{"compound": "Y6Bi3Sb2Se", "space_group": "C2/m", "method": "r2SCAN+rVV10", "ε_2^inter(3 eV)": 12, "ε_2^inter(5 eV)": 9.6}
{"compound": "Mg3Ir5B2", "space_group": "P4/mbm", "method": "r2SCAN", "ε_2^inter(3 eV)": 11, "ε_2^inter(5 eV)": 7.7}